Computed values

With r²SCAN+rVV10, we obtain for TmPaS4 in P2/m an electron effective mass along b of 3.1 m_0, an effective mass of electrons at an angle of 14° to the normal of the (100) plane of 5.3 m_0 and a m_e* (14° from [001]) of 15 m_0.
With r²SCAN+rVV10, we obtain for NaI·2H2O in P-1 a m_e* at 13° from a of 0.36 m_0, an electron effective mass m_e* at 8° from the (001) normal of 0.40 m_0 and an electron effective mass at 13° from the b axis of 0.44 m_0.
Calculations on InCl4 in C2/m with r²SCAN+rVV10 yield a m_e* at 7° from a of 0.84 m_0 and an electron effective mass m_e* at 7° from the (001) normal of 5.5 m_0.
Calculations on C11H10O2 in P21 with r²SCAN+rVV10 yield an effective electron mass m*_e (∥ [101]) of 1.2 m_0 and an electron effective mass along b of 3.2 m_0.